DFT results

| formula | symmetry | case | functional | result |
|---|---|---|---|---|
| Ba6Pb2NF | Fm-3m, no. 225 | - | r2SCAN+rVV10 | plasma frequency 0.46 eV; rms Fermi velocity 3.96 ×10⁵ m/s |
| ordered Mg0.5Cd0.5Te0.25Se0.75 | C2, no. 5 | hydrogen interstitial | r2SCAN+rVV10 with HSE06 band edges | transition level above valence band (+1/-1) 1.48 eV; transition level below conduction band (+1/-1) 0.90 eV |
| ordered Hf0.5Ti0.5B2 | P6/mmm, no. 191 | - | r2SCAN | elastic constant (C11) 646 GPa; elastic constant (C12) 58.8 GPa; elastic constant (C13) 115 GPa; elastic constant (C33) 460 GPa; elastic constant (C44) 266 GPa |
| Zr10CrW | P-1, no. 2 | -0.8% biaxial strain in the (001) plane | PBEsol+DMFT | largest lasting moment of a d shell in the paramagnet 0.800 μB; largest instantaneous moment of a d shell 2.131 μB; mass enhancement of the quasiparticles 1.098 |